When WHfSi4 (#12) is calculated with GGA-PBE, the cell volume V is 179.9 Å³ and the number of atoms in the cell is 12. We ran r2SCAN+rVV10 on BiCdSb (#1) and found that its cell volume V (6 atoms) is 174.0 Å³.